First-principles data

| Formula | Space group | Theory | Result |
|---|---|---|---|
| ordered Ta0.75Nb0.25 | P4/mmm | r²SCAN | ωp 8.38 eV; √⟨v_F²⟩ 6.10 ×10⁵ m/s; ρ0 × λ 4.56 ×10⁻¹⁶ Ω m²; minimum unscreened plasma frequency 8.26 eV; maximum plasma frequency 8.61 eV; ρλ product along the best axis 4.23 ×10⁻¹⁶ Ω m² |
| Au3In2Sb | Cmcm | r²SCAN | ωp 5.32 eV; √⟨v_F²⟩ 9.00 ×10⁵ m/s; ρ0 × λ 16.5 ×10⁻¹⁶ Ω m²; minimum unscreened plasma frequency 5.07 eV; maximum plasma frequency 5.57 eV; ρλ product along the best axis 14.5 ×10⁻¹⁶ Ω m² |
| NiAsO2 | R-3m | r2SCAN+U | ωp 5.11 eV; √⟨v_F²⟩ 7.39 ×10⁵ m/s; ρ0 × λ 15.0 ×10⁻¹⁶ Ω m²; minimum unscreened plasma frequency 3.64 eV; maximum plasma frequency 5.70 eV; ρλ product along the best axis 13.0 ×10⁻¹⁶ Ω m² |
| V4Sn2CN | P-3m1 | r²SCAN | ωp 3.52 eV; √⟨v_F²⟩ 3.58 ×10⁵ m/s; ρ0 × λ 15.8 ×10⁻¹⁶ Ω m²; minimum unscreened plasma frequency 2.29 eV; maximum plasma frequency 3.99 eV; ρλ product along the best axis 11.9 ×10⁻¹⁶ Ω m² |
| La4SnPTe2 | P2/m | r2SCAN+rVV10 | ωp 2.99 eV; √⟨v_F²⟩ 5.94 ×10⁵ m/s; ρ0 × λ 32.8 ×10⁻¹⁶ Ω m²; minimum unscreened plasma frequency 2.84 eV; maximum plasma frequency 3.07 eV; ρλ product along the best axis 31.0 ×10⁻¹⁶ Ω m² |
| SrPd3P2 | C2/m | r²SCAN | ωp 3.19 eV; √⟨v_F²⟩ 3.98 ×10⁵ m/s; ρ0 × λ 20.5 ×10⁻¹⁶ Ω m²; minimum unscreened plasma frequency 2.75 eV; maximum plasma frequency 3.86 eV; ρλ product along the best axis 15.2 ×10⁻¹⁶ Ω m² |
| ScZrNiRu | Pmmm | r²SCAN | ωp 5.23 eV; √⟨v_F²⟩ 5.19 ×10⁵ m/s; ρ0 × λ 9.85 ×10⁻¹⁶ Ω m²; minimum unscreened plasma frequency 5.09 eV; maximum plasma frequency 5.32 eV; ρλ product along the best axis 8.88 ×10⁻¹⁶ Ω m² |
| MnCo6Al5 | Cmmm | r²SCAN | ωp 2.92 eV; √⟨v_F²⟩ 3.14 ×10⁵ m/s; ρ0 × λ 19.0 ×10⁻¹⁶ Ω m²; minimum unscreened plasma frequency 1.72 eV; maximum plasma frequency 3.88 eV; ρλ product along the best axis 11.3 ×10⁻¹⁶ Ω m² |
| Pd15InSn4 | P4/mmm | r²SCAN | ωp 2.96 eV; √⟨v_F²⟩ 3.32 ×10⁵ m/s; ρ0 × λ 21.7 ×10⁻¹⁶ Ω m²; minimum unscreened plasma frequency 2.50 eV; maximum plasma frequency 3.17 eV; ρλ product along the best axis 19.7 ×10⁻¹⁶ Ω m² |
| Ni3Zn2B | C2/m | r²SCAN | ωp 4.92 eV; √⟨v_F²⟩ 4.70 ×10⁵ m/s; ρ0 × λ 10.9 ×10⁻¹⁶ Ω m²; minimum unscreened plasma frequency 4.18 eV; maximum plasma frequency 5.54 eV; ρλ product along the best axis 9.25 ×10⁻¹⁶ Ω m² |
| La4Pt5Au2 | P2/m | r²SCAN | ωp 3.34 eV; √⟨v_F²⟩ 4.90 ×10⁵ m/s; ρ0 × λ 23.2 ×10⁻¹⁶ Ω m²; minimum unscreened plasma frequency 3.19 eV; maximum plasma frequency 3.59 eV; ρλ product along the best axis 19.6 ×10⁻¹⁶ Ω m² |
| Ca3Mg4Cu2 | C2/m | r²SCAN | ωp 4.33 eV; √⟨v_F²⟩ 5.43 ×10⁵ m/s; ρ0 × λ 16.0 ×10⁻¹⁶ Ω m²; minimum unscreened plasma frequency 3.94 eV; maximum plasma frequency 4.55 eV; ρλ product along the best axis 14.5 ×10⁻¹⁶ Ω m² |
| Rh8In | I4/mmm | r²SCAN | ωp 4.56 eV; √⟨v_F²⟩ 2.84 ×10⁵ m/s; ρ0 × λ 7.64 ×10⁻¹⁶ Ω m²; minimum unscreened plasma frequency 4.44 eV; maximum plasma frequency 4.79 eV; ρλ product along the best axis 6.78 ×10⁻¹⁶ Ω m² |
| La2ZnSn | P4/mmm | r²SCAN | ωp 2.90 eV; √⟨v_F²⟩ 3.92 ×10⁵ m/s; ρ0 × λ 25.0 ×10⁻¹⁶ Ω m²; minimum unscreened plasma frequency 2.84 eV; maximum plasma frequency 3.02 eV; ρλ product along the best axis 24.7 ×10⁻¹⁶ Ω m² |
| LaAu4Ga | Cmcm | r²SCAN | ωp 4.56 eV; √⟨v_F²⟩ 6.31 ×10⁵ m/s; ρ0 × λ 15.9 ×10⁻¹⁶ Ω m²; minimum unscreened plasma frequency 3.44 eV; maximum plasma frequency 5.43 eV; ρλ product along the best axis 11.1 ×10⁻¹⁶ Ω m² |
| C15 NbCo2 | - | r²SCAN | ωp 3.32 eV; √⟨v_F²⟩ 2.89 ×10⁵ m/s; ρ0 × λ 14.0 ×10⁻¹⁶ Ω m²; transport spin polarisation 20 % |
| La4CoIn | C2/m | r²SCAN | ωp 1.82 eV; √⟨v_F²⟩ 2.15 ×10⁵ m/s; ρ0 × λ 34.3 ×10⁻¹⁶ Ω m²; minimum unscreened plasma frequency 1.65 eV; maximum plasma frequency 2.02 eV; ρλ product along the best axis 28.4 ×10⁻¹⁶ Ω m² |
| fcc Pr | Fm-3m | r²SCAN | ωp 5.02 eV; √⟨v_F²⟩ 5.14 ×10⁵ m/s; ρ0 × λ 10.2 ×10⁻¹⁶ Ω m² |
| Tl3Sc2CrTe6 | C2/m | r2SCAN+rVV10 | ωp 1.06 eV; √⟨v_F²⟩ 3.30 ×10⁵ m/s; ρ0 × λ 173 ×10⁻¹⁶ Ω m²; minimum unscreened plasma frequency 0.80 eV; maximum plasma frequency 1.35 eV; ρλ product along the best axis 99.2 ×10⁻¹⁶ Ω m² |
| MgPt4In3 | I4/mmm | r²SCAN | ωp 7.45 eV; √⟨v_F²⟩ 11.6 ×10⁵ m/s; ρ0 × λ 10.6 ×10⁻¹⁶ Ω m²; minimum unscreened plasma frequency 5.51 eV; maximum plasma frequency 8.25 eV; ρλ product along the best axis 8.52 ×10⁻¹⁶ Ω m² |
| SrAu6Ge3 | R3 | r²SCAN | ωp 3.62 eV; √⟨v_F²⟩ 5.03 ×10⁵ m/s; ρ0 × λ 20.1 ×10⁻¹⁶ Ω m²; minimum unscreened plasma frequency 3.49 eV; maximum plasma frequency 3.86 eV; ρλ product along the best axis 18.7 ×10⁻¹⁶ Ω m² |
| CaAg2Bi2 | Cmcm | r2SCAN+rVV10 | ωp 4.84 eV; √⟨v_F²⟩ 6.97 ×10⁵ m/s; ρ0 × λ 16.3 ×10⁻¹⁶ Ω m²; minimum unscreened plasma frequency 3.57 eV; maximum plasma frequency 5.64 eV; ρλ product along the best axis 12.6 ×10⁻¹⁶ Ω m² |
| Ba2Pd6ZnSn | C2/m | r²SCAN | ωp 3.01 eV; √⟨v_F²⟩ 5.20 ×10⁵ m/s; ρ0 × λ 29.2 ×10⁻¹⁶ Ω m²; minimum unscreened plasma frequency 2.49 eV; maximum plasma frequency 3.36 eV; ρλ product along the best axis 23.7 ×10⁻¹⁶ Ω m² |
| ZrNbRu2 | P4/mmm | r²SCAN | ωp 4.89 eV; √⟨v_F²⟩ 4.58 ×10⁵ m/s; ρ0 × λ 10.5 ×10⁻¹⁶ Ω m²; minimum unscreened plasma frequency 4.68 eV; maximum plasma frequency 4.99 eV; ρλ product along the best axis 10.2 ×10⁻¹⁶ Ω m² |
| Sc2FeCo5B2 | P4/mbm | r²SCAN | ωp 2.60 eV; √⟨v_F²⟩ 3.93 ×10⁵ m/s; ρ0 × λ 31.2 ×10⁻¹⁶ Ω m²; minimum unscreened plasma frequency 1.99 eV; maximum plasma frequency 3.51 eV; ρλ product along the best axis 19.3 ×10⁻¹⁶ Ω m² |
| NiPt3 | I4/mmm | r²SCAN | ωp 5.98 eV; √⟨v_F²⟩ 4.11 ×10⁵ m/s; ρ0 × λ 6.57 ×10⁻¹⁶ Ω m²; minimum unscreened plasma frequency 5.60 eV; maximum plasma frequency 6.15 eV; ρλ product along the best axis 6.12 ×10⁻¹⁶ Ω m² |
| Hg2NbBr5 | I4mm | r2SCAN+rVV10 | ωp 2.18 eV; √⟨v_F²⟩ 5.02 ×10⁵ m/s; ρ0 × λ 71.8 ×10⁻¹⁶ Ω m²; minimum unscreened plasma frequency 1.13 eV; maximum plasma frequency 3.43 eV; ρλ product along the best axis 45.3 ×10⁻¹⁶ Ω m² |
| Y2Rh3Zn | R-3m | r²SCAN | ωp 4.15 eV; √⟨v_F²⟩ 4.36 ×10⁵ m/s; ρ0 × λ 13.7 ×10⁻¹⁶ Ω m²; minimum unscreened plasma frequency 3.89 eV; maximum plasma frequency 4.62 eV; ρλ product along the best axis 11.8 ×10⁻¹⁶ Ω m² |
| K5OCl | C2/c | r2SCAN+rVV10 | ωp 2.10 eV; √⟨v_F²⟩ 4.67 ×10⁵ m/s; ρ0 × λ 54.4 ×10⁻¹⁶ Ω m²; minimum unscreened plasma frequency 1.17 eV; maximum plasma frequency 2.55 eV; ρλ product along the best axis 37.6 ×10⁻¹⁶ Ω m² |
| LaAlGe | P63/mmc | r²SCAN | ωp 2.69 eV; √⟨v_F²⟩ 4.91 ×10⁵ m/s; ρ0 × λ 35.2 ×10⁻¹⁶ Ω m²; minimum unscreened plasma frequency 2.32 eV; maximum plasma frequency 2.86 eV; ρλ product along the best axis 31.6 ×10⁻¹⁶ Ω m² |
| Sc2Mn4Zn3C3 | C2/c | r²SCAN | ωp 1.55 eV; √⟨v_F²⟩ 1.34 ×10⁵ m/s; ρ0 × λ 30.3 ×10⁻¹⁶ Ω m²; minimum unscreened plasma frequency 1.17 eV; maximum plasma frequency 1.77 eV; ρλ product along the best axis 23.7 ×10⁻¹⁶ Ω m² |
| La8RuRh5 | I-4 | r²SCAN | ωp 1.96 eV; √⟨v_F²⟩ 2.87 ×10⁵ m/s; ρ0 × λ 41.0 ×10⁻¹⁶ Ω m²; minimum unscreened plasma frequency 1.95 eV; maximum plasma frequency 1.97 eV; ρλ product along the best axis 40.3 ×10⁻¹⁶ Ω m² |